r²SCAN run on RuMnTa2 (#225) finished: cell volume (Z = 4) = 239.0 Å³, volume per atom = 14.94 Å³
r²SCAN run on Ir4TaGe (#8) finished: cell volume (Z = 4) = 358.3 Å³, volume per atom = 14.93 Å³
rev-vdW-DF2 run on Al2Mg2Se5 (#164) finished: cell volume = 210.5 Å³, number of formula units Z = 1
r2SCAN+rVV10 run on HfMgLi2S4 (#12) finished: cell volume (Z = 2) = 280.5 Å³
GGA-PBEsol run on Zn3AuMg2 (#166) finished: cell volume (hexagonal axes) = 294.5 Å³, number of atoms in the cell = 18
PET-MAD-S 1.6 (machine-learned potential) run on In5AlN4As2 (P3m1) finished: cell volume (12 atoms) = 220.4 Å³
r²SCAN run on SnCaBa (#129) finished: cell volume = 233.9 Å³, number of atoms in the cell = 6
r²SCAN run on Cd3Hg2SeTe4 (R3m) finished: cell volume (hexagonal axes, 30 atoms) = 1023 Å³
r2SCAN+rVV10 run on chalcopyrite InLiTe2 finished: cell volume (16 atoms) = 522.6 Å³
SevenNet-0 (machine-learned potential) run on GaNiAg2F8 (#65) finished: cell volume (Z = 2) = 338.4 Å³
r²SCAN run on W2V2O9 (#167) finished: cell volume (hexagonal axes) = 830.7 Å³, number of atoms in the cell = 78, volume per atom = 10.65 Å³
r²SCAN run on Ti3Mn2Cu (P4/mmm) finished: cell volume = 86.64 Å³, number of atoms in the cell = 6, volume per atom = 14.44 Å³